Computed values

- triclinic aluminium orthovanadate [P-1]: Boltzmann equation in r2SCAN+U proportion of κ_lat due to intermode phonon tunnelling at room temperature (Boltzmann transport, r²SCAN+U) 8.16 %, ratio of maximum to minimum directional lattice thermal conductivity at room temperature from the Boltzmann transport equation with r2SCAN+U 1.36, lowest directional κL at room temperature (r²SCAN+U) 6.67 W/(m K), mean phonon Γ/ω at room temperature (r2SCAN+U BTE) 1.32 %, r2SCAN+U BTE lattice thermal conductivity κ_lat at room temperature, averaged over x, y and z 7.97 W/(m K)
- monoclinic La2NiTiO6 [P21/c]: Boltzmann equation in r2SCAN+U proportion of κ_lat due to intermode phonon tunnelling at room temperature (Boltzmann transport, r²SCAN+U) 11.00 %, average frequency-normalised phonon broadening at room temperature at the r2SCAN+U level 2.9 %